r2SCAN predicts that MgScReN4 (R3, rhombohedral) has a volume of the unit cell (hexagonal axes) of 1913 Å³ and a number of atoms in the cell of 126.
PBEsol gives ScZrPd4 (F-43m) a unit-cell volume (Z = 4) of 404.2 Å³.
PBEsol predicts that Zr3Ru2Ir (P4/mmm, tetragonal) has a volume of the conventional unit cell (Z = 1) of 102.3 Å³ and a volume per atom of 17.05 Å³.
PBE predicts that Li2Ga2Se3S (Pc, monoclinic) has a unit cell volume of 371.5 Å³ and a number of formula units Z of 2.